Calculations on AlVO4 (P-1) with DFT-r2SCAN yield a hole Frohlich coupling of 5.20 and a mean longitudinal polar phonon of 91 meV.

Calculations on Dy2Pd2Cd (P4/mbm) with DFT-r2SCAN yield a percent change of axes for 1 percent of volume (a) of 0.33 and a percent change of axes for 1 percent of volume (c) of 0.35.

With r2SCAN+rVV10, we obtain for Hg$_3$STe$_2$ (Imm2) a volume of 31.4 Å³ per atom.

With DFT-r2SCAN, we obtain for strontium cerium oxide (Pnma) a volume of 15.9 Å³ per atom.

With r2SCAN shifted to the HSE06 gap, we obtain for Li$_6$FeH$_8$ (Fm$\bar{3}$m) an onset of direct absorption at 10 per μm of 6.04 eV, a direct absorption at 589 nm of 0.00 per μm and an efficiency of an ideal solar cell 0.5 μm thick by direct absorption of 1.3 %.

Calculations on ordered Ba$_{0.5}$Ca$_{0.5}$ (Pm$\bar{3}$m) with MS-PBEl yield a volume of 56.5 Å³ per atom.

With r2SCAN+rVV10, we obtain for CsY$_6$Ni$_4$Bi$_5$Te$_2$ (R$\bar{3}$m) a density of 7.53 g/cm³, a cohesive energy of 4.56 eV/atom and a states at Fermi level of 0.086 per eV per atom.

Calculations on TlSc$_3$(BO$_3$)$_4$ (R32) with r2SCAN with spin–orbit coupling yield a valence spin splitting of 10 meV, a valence spin splitting coefficient α of 0.05 eV Å and a conduction spin splitting of 0.00 meV.